Calculated properties

| Formula | Symmetry | Functional | Result |
|---|---|---|---|
| ZnK₄Cl₆ | #167 | hybrid DFT (HSE06) | calculated E_g (direct) 5.82 eV; calculated electronic band gap E_g with SOC included 5.75 eV |
| ThSF₂ | #59 | DFT (r2SCAN) | calculated E_g (direct) 3.04 eV; calculated electronic band gap E_g with SOC included 3.01 eV |
| Cs3Rb3VBr8 | R-3m | hybrid DFT (HSE06) | calculated E_g (direct) 3.62 eV |
| C₁₀H₈FNO₄ | #2 | hybrid DFT (HSE06) | calculated E_g (direct) 2.48 eV; calculated electronic band gap E_g with SOC included 2.40 eV |